Computed values

As2 Ba1 Pd1 in Cmcm, #63 was studied in r2SCAN meta-GGA, where its real dielectric function ε<sub>1</sub>(633 nm) equals -1.7 and its ε″(633 nm) equals 9.4.
Within r2SCAN meta-GGA, In7 Pt2 Sc1 in I4/mmm, #139 is found to have a real dielectric function ε<sub>1</sub>(633 nm) of -1.4 and an ε″(633 nm) of 26.
Within r2SCAN meta-GGA, In1 Ni2 Sc2 in P4/mbm, #127 is found to have a real dielectric function ε<sub>1</sub>(633 nm) of -3.5 and an ε″(633 nm) of 19.
Within r2SCAN meta-GGA, Al3 Zr2 in P4/m, #83 is found to have a real dielectric function ε<sub>1</sub>(633 nm) of 0.73 and an ε″(633 nm) of 20.
Within r2SCAN meta-GGA, Al8 Hf3 Y1 in R3m, #160 is found to have a real dielectric function ε<sub>1</sub>(633 nm) of 6.2 and an ε″(633 nm) of 33.
Zn5Ga3 in I-4m2 was studied in r2SCAN meta-GGA, where its real dielectric function ε<sub>1</sub>(633 nm) equals -35 and its ε″(633 nm) equals 22.
Ca3Au2Pb3 in P-62m was studied in r2SCAN meta-GGA, where its real dielectric function ε<sub>1</sub>(633 nm) equals -13 and its ε″(633 nm) equals 16.
Within r2SCAN meta-GGA, Au2 In3 Sn1 in R3m, #160 is found to have a real dielectric function ε<sub>1</sub>(633 nm) of -19 and an ε″(633 nm) of 39.
Mg2InSb2 in P-3m1 was studied in r2SCAN+rVV10, where its real dielectric function ε<sub>1</sub>(633 nm) equals 14 and its ε″(633 nm) equals 11.
Within r2SCAN meta-GGA, Ga4 Mg1 Zn4 in I4/mmm, #139 is found to have a real dielectric function ε<sub>1</sub>(633 nm) of -34 and an ε″(633 nm) of 29.
Within r2SCAN meta-GGA, P3 Sc2 Y1 in P-3m1, #164 is found to have a real dielectric function ε<sub>1</sub>(633 nm) of 8.2 and an ε″(633 nm) of 12.
P2 Pt1 S3 Sc6 in C2/m, #12 was studied in r2SCAN meta-GGA, where its real dielectric function ε<sub>1</sub>(633 nm) equals 1.4 and its ε″(633 nm) equals 6.7.